| Formula | Space group | Case | Method | Remark | Heat of formation [eV atom⁻¹] |
|---|---|---|---|---|---|
| hexagonal CrPt5 | P-62m | - | SevenNet-l3i5 (machine-learned potential) | not the ground state | -0.12 |
| cubic Zr3Rh | Pm-3n | - | DFT (r2SCAN) | - | -0.33 |
| orthorhombic ordered Mg0.2Zn0.8Se0.8Te0.2 | Imm2 | - | DFT (PBEsol) | - | -0.70 |
| tetragonal NiCuGa2 | I-4m2 | - | SCAN | doubtful: it includes the strain energy of another functional's geometry | -0.19 |
| rhombohedral CaIrO3 | R-3 | non-spin-polarized | DFT (r2SCAN) | - | -1.77 |
| rhombohedral SrPd4Ga2Al | R-3m | - | DFT (r2SCAN) | - | -0.73 |
| tetragonal Nb2ZnIn | I4/mmm | - | DFT (r2SCAN) | - | -0.10 |
| monoclinic Sc8MgZr2 | C2/m | - | DFT (r2SCAN) | - | 0.04 |
| rhombohedral NaLaZr7O16 | R3 | - | DFT (r2SCAN) | - | -3.65 |
| tetragonal Ti2Rh2Sn | P4/mbm | - | DFT (r2SCAN) | - | -0.70 |
| cubic Laves phase LuIr2 | - | - | optB86b-vdW | - | -0.80 |
| orthorhombic MgHg2Se3 | Imm2 | - | r²SCAN+rVV10 | - | -0.62 |
| monoclinic ScPtSi3 | P2/m | - | DFT (r2SCAN) | - | -0.70 |
| Al2TeS2 | I41md | - | r²SCAN+rVV10 | - | -1.02 |
| monoclinic Na2CaOsO6 | P21/c | - | DFT (r2SCAN) | - | -1.81 |
| rhombohedral NH4SnBr3 | R3 | - | r²SCAN+rVV10 | - | -0.64 |
| monoclinic MgRuZn3 | P2/m | - | DFT (r2SCAN) | - | -0.10 |
| monoclinic Ti4GaAlC3 | P2/m | - | DFT (r2SCAN) | - | -0.81 |
| CaSb2 | Cmcm | - | r²SCAN+rVV10 | - | -0.73 |
| Na3VO3Se | R3c | - | DFT (r2SCAN) | - | -2.07 |
| tetragonal Sr2Mg3Zn4Al | P-4m2 | - | DFT (r2SCAN) | - | -0.14 |
| MgCu2-type NpNi2 | - | - | DFT (r2SCAN) | - | -0.31 |
| orthorhombic K(NH3)2NH2 | C2221 | - | r²SCAN+rVV10 | - | -0.40 |
| trigonal Sc3BiSb2 | P-3m1 | - | DFT (r2SCAN) | - | -1.03 |